{"compound": "Li3Sn2", "space_group": "P21/m", "method": "r2SCAN", "calculated band gap in the presence of spin-orbit coupling [eV]": 0.00}
{"compound": "AuNi2Y2", "space_group": "Cmmm, No. 65", "method": "r2SCAN", "avg. Bader charge (Y) [e]": 1.66, "avg. Bader charge (Ni) [e]": -0.94, "avg. Bader charge (Au) [e]": -1.46}